According to r²SCAN, NbPt6In [P4/mmm] has an ε2 at 0.5 eV excluding the intraband (Drude) term of 17, an ε2 at 0.75 eV excluding the intraband (Drude) term of 34, an ε2 at 1 eV excluding the intraband (Drude) term of 38, an ε2 at 1.25 eV excluding the intraband (Drude) term of 45, an ε2 at 1.5 eV excluding the intraband (Drude) term of 42 and an ε2 at 2 eV excluding the intraband (Drude) term of 38. At the r2SCAN + spin-orbit coupling level, p-type transport in BaSi(AsO4)2 [C2/m] shows a (PF/τ)_max (300 K) of 17 ×10¹⁰ W/(m K² s), a (PF/τ)_max (600 K) of 29 ×10¹⁰ W/(m K² s) and a (PF/τ)_max (900 K) of 35 ×10¹⁰ W/(m K² s). According to r²SCAN, LaHgSi [Cmcm] has a Drude plasma frequency of 4.24 eV, a root-mean-square Fermi velocity of 6.40 ×10⁵ m/s, a ρλ of 18.6 ×10⁻¹⁶ Ω m², an ωp,min of 3.29 eV, an ωp,max of 5.30 eV and a ρλ product along the best axis of 11.8 ×10⁻¹⁶ Ω m². According to r²SCAN, CaGdCuSe2S [Cmcm] has an electron effective mass along the a axis of 0.34 m_0, an effective electron mass in the b direction of 1.1 m_0 and an electron effective mass along [001] of 2.6 m_0. According to r²SCAN, Ag2CdSiSeS3 [Cm] (at 300 K) has an ω at 50% κph accumulation (100 nm grains) of 29 cm⁻¹ and an ω at 90% κph accumulation (100 nm grains) of 157 cm⁻¹. At the r2SCAN+rVV10 level, Ba4In6Bi7 [Im-3m] shows a free-carrier plasma energy without interband screening of 2.97 eV, an energy of the lowest plasmon mode of 10.63 eV, a plasmonic quality factor −ε1/ε2 at 633 nm of 0.17, a solar absorptivity of the opaque material of 36 %, a T_vis of a 10 nm film of 20 % and an absorptive part ε2 of the interband dielectric function averaged from 800 to 2500 nm of 51. At the HSE06 + spin-orbit coupling level, p-type transport in Li14P2O3N6 [P-3] shows a thermopower S with 1e+18 carriers/cm³ at 900 K of 848 uV/K, a thermopower S with 1e+19 carriers/cm³ at 900 K of 650 uV/K, a thermopower S with 1e+20 carriers/cm³ at 900 K of 451 uV/K and a thermopower S with 1e+21 carriers/cm³ at 900 K of 250 uV/K. According to PBEsol, MoIr3Co2 [P-6m2] has a magnetic moment per atom of 0.59 μB per atom. According to r2SCAN+rVV10 with HSE06 band edges, a La-on-Ca substitution (LaCa) in Ca3AsCl3 [Pm-3m] (at the allowed chemical potentials that minimize its formation energy) (remark: further charges may be stable) has a defect formation energy ΔHD,q (q = +1, EF = EV) of -1.05 eV, a defect formation energy ΔHD,q (q = -1, EF = EV) of 3.71 eV and a defect formation energy ΔHD,q (q = -2, EF = EV) of 7.08 eV. According to r²SCAN, Sr2ZnGa3 [Pmm2] has a formation enthalpy of -0.50 eV per atom. At the r²SCAN level, LaY3S4 [Cmmm] shows a closest Y–S contact distance of 2.73 Å and a closest La–S contact distance of 2.89 Å. At the r²SCAN level, Ti12InGa3 [Pmmm] shows a bulk modulus K of 113 GPa.